orthorhombic GaCl (gallium(I) chloride) in Pnma, No. 62 was studied in r2SCAN+rVV10, where its unit cell volume (8 atoms) equals 189.6 Å³. rhombohedral GeIn2Te4 in R-3m, No. 166 was studied in DFT (LDA), where its unit cell volume (hexagonal axes, Z = 3) equals 600.9 Å³. Within DFT-r2SCAN, tetragonal SiTe2Zr4 in I4/mcm, No. 140 is found to have a cell volume V (28 atoms) of 628.0 Å³ and a volume per atom of 22.43 Å³. UPtSn in P-62m was studied in PET-OMat-S (machine-learned potential), where its unit cell volume (9 atoms) equals 200.2 Å³ and its volume per atom equals 22.24 Å³. Within DFT-r2SCAN, trigonal BaH3Sr in P3m1, No. 156 is found to have a conventional cell volume (Z = 1) of 100.3 Å³. Within SevenNet-0 (machine-learned potential), cubic AsSr4 in Pm-3m, No. 221 is found to have a unit-cell volume of 241.1 Å³ and a number of atoms in the cell of 5. BaY3InSi2 in Pmmm was studied in DFT-r2SCAN, where its unit cell volume equals 797.7 Å³ and its number of atoms in the cell equals 28. Within DFT-r2SCAN, monoclinic K2O5Sr2Th in C2/m, No. 12 is found to have a conventional cell volume of 354.0 Å³, a number of atoms in the cell of 20 and a volume per atom of 17.70 Å³. Within PET-OMat-S (machine-learned potential), orthorhombic GeIrSi in Pnma, No. 62 is found to have a volume of the unit cell of 189.5 Å³ and a number of atoms in the cell of 12. Pb2HfNbO6 in Fm-3m was studied in PET-OMAD-S (machine-learned potential), where its unit-cell volume (40 atoms) equals 541.3 Å³. Within DFT-PBE, C40 vanadium disilicide is found to have a unit cell volume of 114.9 Å³ and a number of formula units Z of 3. Within DFT-r2SCAN, monoclinic Pt4Zn3Zr2 in C2/m, No. 12 is found to have a cell volume V (18 atoms) of 287.3 Å³.